Computed values

When a cobalt interstitial defect neighboring gallium on a lattice site (Co<sub>i</sub>–Ga<sub>Si</sub>) in elemental silicon (Si) is calculated with HSE06, the defect magnetic moment μ in the q = 0 state is 2 μ_B.

When lanthanum at the hafnium position neighboring indium at the hafnium position (LaHf–InHf) in monoclinic hafnium dioxide is calculated with HSE06 (remark: the host may rearrange around In_Hf–La_Hf(+1); a lower state of In_Hf–La_Hf(+1) may be missing), the defect magnetic moment μ in the q = +1 state is 1 μ_B.

When beryllium at the silicon position neighboring aluminum at the silicon position (BeSi–AlSi) in 4H-carborundum [P6<sub>3</sub>mc] is calculated with HSE06, the defect magnetic moment μ in the q = -2 state is 1 μ_B and the defect magnetic moment μ in the q = -3 state is 0 μ_B.

We ran HSE06 on tin at the zinc position neighboring lithium at the zinc position (SnZn–LiZn) in zinc(II) oxide (ZnO) and found that its defect magnetic moment μ in the q = +1 state is 0 μ_B.

We ran HSE06 on silicon at the zirconium position (SiZr) in monoclinic zirconium oxide [P2<sub>1</sub>/c] (remark: some electrons of Si_Zr(-2) may be the host's own) and found that its defect magnetic moment μ in the q = -2 state is 0 μ_B.

When tin at the indium position neighboring tin at the indium position (SnIn–SnIn) in bixbyite indium sesquioxide is calculated with HSE06, the defect magnetic moment μ in the q = +2 state is 0 μ_B.

We ran HSE06 on lithium at the aluminum position neighboring lithium at the aluminum position (LiAl–LiAl) in aluminium nitride (AlN) (remark: Li_Al–Li_Al(-4) may not be converged; Li_Al–Li_Al can rearrange into a lower defect) and found that its defect magnetic moment μ in the q = -4 state is 0 μ_B.